Mg₂HgCdSe₄ in I4̄2m, (101) facet, outermost layer half a layer of Se, subsurface Hg, from the bulk band edges by DFT-HSE06 -> VBM depth below vacuum 6.92 eV
WMoS3Se, sheet, -1% uniaxial strain in its plane, at right angles to a shortest lattice vector by revTPSS (remark: doubtful) -> VBM depth below vacuum 5.89 eV
PbS3 in P21/m, (100) surface, ending in Pb over S, from the bulk band edges by r2SCAN+rVV10 -> VBM depth below vacuum 4.77 eV
Ba₄Zr₃TiO₁₂ in P4/mmm, (100) facet, outermost layer Zr₃TiO₈, subsurface Ba₄O₄, from the bulk band edges by DFT-r2SCAN -> VBM depth below vacuum 6.04 eV
BaCaC₂O₆ in P2₁/m, (010) facet, 5.2 Å thick by DFT-r2SCAN -> VBM depth below vacuum 6.26 eV
Mo₂S₃Se in Pmc2₁, nanosheet, 1L nanosheet by HSE06+D3 (remark: doubtful) -> VBM depth below vacuum 6.38 eV
AgInSeS in I212121, (110) surface, ending in S over AgIn, from the bulk band edges by r2SCAN+rVV10 -> VBM depth below vacuum 5.81 eV
InGaN₂ in Pna2₁, (100) facet by DFT-r2SCAN -> VBM depth below vacuum 5.43 eV
LaCuOSe in P4/nmm, (100) surface, ending in LaCuOSe over LaCuOSe, from the bulk band edges by DFT-r2SCAN -> VBM depth below vacuum 3.70 eV
SrV2O6 in Pnma, (010) surface, ending in SrV2O6 over SrV2O6, from the bulk band edges by DFT-r2SCAN -> VBM depth below vacuum 7.18 eV
TlBiP₂S₆ in P2₁, (101̄) facet by r2SCAN+rVV10 -> VBM depth below vacuum 6.15 eV
SrRh2O4 in Pmmn, (011) surface, ending in half a plane of Rh over 2 O and Sr, from the bulk band edges by DFT-HSE06 -> VBM depth below vacuum 5.20 eV
podlesnoite (BaCa₂(CO₃)₂F₂), (100) facet, outermost layer half a layer of BaF₂, subsurface CaO, from the bulk band edges by DFT-r2SCAN -> VBM depth below vacuum 5.78 eV
Be₂PN₃ in Cmc2₁, (100) facet by DFT-r2SCAN -> VBM depth below vacuum 6.45 eV
La₅Si₃N₉ in Cmce, (111) facet, outermost layer N, subsurface N (out of SiN), Si, half a layer of N, Si (out of SiN), LaN, N, N and La, from the bulk band edges by DFT-HSE06 -> VBM depth below vacuum 4.40 eV
MgCoO₃ in R3̄, (0001) facet, 9.0 Å thick by HISS -> VBM depth below vacuum 10.09 eV
NaInW₂O₈ (sodium indium tungstate) in P2/c, (010) facet, outermost layer 4 O, subsurface NaIn, from the bulk band edges by DFT-HSE06 -> VBM depth below vacuum 8.07 eV
Ag₂GaBSe₄ in I4̄, (110) facet, outermost layer Se, subsurface AgB, from the bulk band edges by DFT-HSE06 -> VBM depth below vacuum 6.05 eV
NaBiS₂ (sodium bismuth sulfide) in P4₁2₁2, (001) facet by DFT-r2SCAN -> VBM depth below vacuum 5.26 eV
Y₂CrO₆ in C2/c, (201̄) facet, outermost layer 2 O, subsurface O, from the bulk band edges by DFT-HSE06 -> VBM depth below vacuum 7.83 eV
UAg₂Tl₂Se₄ in C2/m, (010) facet, 4.2 Å thick by BEEF-vdW -> VBM depth below vacuum 5.19 eV
Ba2GeNAs in P21/m, (010) surface, 10.4 Å film by DFT-PBEsol -> VBM depth below vacuum 2.98 eV
Ca₅GeSe₆ in C2/m, (101̄) facet, outermost layer Ca₅GeSe₆, subsurface Ca₅GeSe₆, from the bulk band edges by r2SCAN+rVV10 -> VBM depth below vacuum 4.86 eV
Na₃NiH₅ in Cmcm, (111) facet, outermost layer Na, subsurface Na and 2 H, from the bulk band edges by DFT-HSE06 -> VBM depth below vacuum 3.04 eV
spinel MgRh₂O₄, (100) facet, outermost layer half a layer of Mg, subsurface 2 O, from the bulk band edges by DFT-HSE06 -> VBM depth below vacuum 5.33 eV
Sr₂Al₆O₁₁ in Pnnm, (001) facet, outermost layer 2 O (out of AlO₄), subsurface Al₂O₂, from the bulk band edges by DFT-HSE06 -> VBM depth below vacuum 7.66 eV
Ga4NP2As in Cm, (010) surface, 5.6 Å film by DFT-HSE06 -> VBM depth below vacuum 5.80 eV
ZnAlON in Pmc2₁, (010) facet, outermost layer O, subsurface Al, from the bulk band edges by DFT-r2SCAN -> VBM depth below vacuum 5.70 eV
β-cristobalite silica in Fd3̄m, (100) facet, outermost layer half a layer of O, subsurface Si, from the bulk band edges by DFT-r2SCAN -> VBM depth below vacuum 7.41 eV [experiment: SiO2 (amorphous): surface ionisation energy = 9.4 eV]
Ag₃SbF₁₂ in P1̄, (11̄0) facet, outermost layer F, subsurface F and F, from the bulk band edges by DFT-r2SCAN -> VBM depth below vacuum 8.18 eV
orthorhombic calcium titanate in Pnma, (100) facet, outermost layer 2 O, subsurface Ca, from the bulk band edges by DFT-r2SCAN -> VBM depth below vacuum 6.83 eV
BaSr₂V₂O₈ in R3̄m, (0001) facet, outermost layer Sr, subsurface 3 O, from the bulk band edges by DFT-HSE06 -> VBM depth below vacuum 5.81 eV